DFT results

Q: What does DFT-PBE give for barium monoferrite (BaFe2S4) [I4/m]?
A: The unit-cell volume is 310.2 Å³ and the number of atoms in the cell is 14.

Q: What does r2SCAN+rVV10 give for AgO4I [I-42m]?
A: The volume of the unit cell is 182.5 Å³ and the number of atoms in the cell is 12.

Q: What does DFT-r2SCAN give for Ra9Pr4W11O48 [P1, No. 1]?
A: The unit cell volume is 1225 Å³ and the number of atoms in the cell is 72.

Q: What does DFT-r2SCAN give for Y3Co2Sn3 [C2/m]?
A: The unit cell volume is 356.0 Å³ and the number of atoms in the cell is 16.

Task: estimate the SevenNet-0 (machine-learned potential) result for GaAlO3 [R-3, No. 148].
Answer: conventional cell volume (hexagonal axes) 282.5 Å³, number of formula units Z 6 and volume per atom 9.418 Å³

Q: What does vdW-DF-cx give for AgRuO3 [R-3]?
A: The unit cell volume (hexagonal axes, 30 atoms) is 372.3 Å³.

Task: estimate the DFT-r2SCAN result for RaAgSH [P4/nmm, No. 129].
Answer: volume of the conventional unit cell (8 atoms) 179.2 Å³

Q: What does DFT-PBE give for Nb2Si [I4/mcm, No. 140]?
A: The volume of the conventional unit cell is 197.0 Å³, the number of formula units Z is 4 and the volume per atom is 16.42 Å³.